Simulation summary

PBE run on NaNSiO (R3m) finished: volume of the conventional unit cell (hexagonal axes) = 209.4 Å³, number of formula units Z = 3, volume per atom = 17.45 Å³
PBEsol run on rock-salt scandium(III) nitride finished: volume of the conventional unit cell (8 atoms) = 89.37 Å³, volume per atom = 11.17 Å³
r2SCAN+rVV10 run on CsTmCoS3 (Cmcm) finished: volume of the conventional unit cell (24 atoms) = 614.2 Å³
r2SCAN run on C15 ScAl2 (Fd-3m) finished: volume of the conventional unit cell = 430.8 Å³, number of formula units Z = 8
HSE06 run on Ga4Se3Te3 (Cm) finished: volume of the conventional unit cell = 585.7 Å³, number of atoms in the cell = 20
PET-MAD-S 1.6 (machine-learned potential) run on CdAgCu (Imma) finished: volume of the conventional unit cell = 200.4 Å³, number of atoms in the cell = 12
HSE06 run on Ag3Bi (Pmmn) finished: volume of the conventional unit cell (8 atoms) = 166.0 Å³
PET-MAD-S 1.6 (machine-learned potential) run on CrB-type YSi (Cmcm) finished: volume of the conventional unit cell = 174.0 Å³, number of formula units Z = 4, volume per atom = 21.74 Å³
PBE run on Li2InCl5 (I4/m) finished: volume of the conventional unit cell = 371.6 Å³, number of atoms in the cell = 16
PET-OMAD-S (machine-learned potential) run on NbWMo2 (Fm-3m) finished: volume of the conventional unit cell = 254.0 Å³, number of atoms in the cell = 16
BEEF-vdW run on Ta3Co2Cu (P4/mmm) finished: volume of the conventional unit cell (Z = 1) = 87.59 Å³
MACE-MPA-0 (machine-learned potential) run on FeNi (Pm-3m) finished: volume of the conventional unit cell = 23.49 Å³, number of atoms in the cell = 2
PET-OMat-S (machine-learned potential) run on aluminium monotelluride (Fm-3m) finished: volume of the conventional unit cell (Z = 4) = 201.1 Å³, volume per atom = 25.13 Å³
r2SCAN run on BaTa2V2O11 (R-3m) finished: volume of the conventional unit cell (hexagonal axes, Z = 3) = 755.0 Å³
r2SCAN run on Cd4ZnSe5 (I-4) finished: volume of the conventional unit cell = 550.6 Å³, number of formula units Z = 2
optPBE-vdW run on WMoRu2 (Pmmm) finished: volume of the conventional unit cell = 60.12 Å³, number of formula units Z = 1
PBE run on delafossite copper indium oxide (R-3m) finished: volume of the conventional unit cell (hexagonal axes) = 170.7 Å³, number of atoms in the cell = 12
PET-OMat-S (machine-learned potential) run on SiGe2N4 (P2_1/m) finished: volume of the conventional unit cell = 167.7 Å³, number of formula units Z = 2
PBEsol run on BaLa2Nb2O9 (I4/mmm) finished: volume of the conventional unit cell = 390.1 Å³, number of atoms in the cell = 28
PBEsol run on CdNi2O4 (I4_1/amd) finished: volume of the conventional unit cell (28 atoms) = 301.6 Å³
SevenNet-0 (machine-learned potential) run on AlB3Sb4 (R3m) finished: volume of the conventional unit cell (hexagonal axes, Z = 3) = 493.9 Å³
PBE run on RbBr2Cl (P4/mmm) finished: volume of the conventional unit cell = 179.3 Å³, number of atoms in the cell = 4
MACE-MPA-0 (machine-learned potential) run on Sr2Cu (Pnma) finished: volume of the conventional unit cell (Z = 4) = 467.6 Å³
r2SCAN+rVV10 run on Rb2YBrF4 (P4/mmm) finished: volume of the conventional unit cell = 158.6 Å³, number of atoms in the cell = 8